Simulation summary

| compound | space group | case | theory | remark | result |
|---|---|---|---|---|---|
| HfPtSi | No. 216 | - | r²SCAN | - | lowest Γ-point phonon frequency excluding acoustic modes (imaginary reported as negative) 183.5 cm⁻¹; Tr(κL)/3 at 300 K 23.04 W m-1 K-1; average κL at 300 K (isotopically pure) 23.91 W m-1 K-1 |
| B2 IrGa | - | n-type carriers | r2SCAN+SOC | The undoped crystal's own electrons and holes change the coefficient by 10 μV/K or more up to 10²¹ per cm³ at 300 K, up to 10²¹ at 600 K and up to 10²¹ at 900 K, and the second set's often at heavier doping and lower temperature too. Those values hang on the overlap, and on giving electrons and holes the same relaxation time | peak thermoelectric power factor per relaxation time at 300 K 0.18 ×10¹⁰ W/(m K² s); peak thermoelectric power factor per relaxation time at 600 K 1.5 ×10¹⁰ W/(m K² s); peak thermoelectric power factor per relaxation time at 900 K 5.0 ×10¹⁰ W/(m K² s) |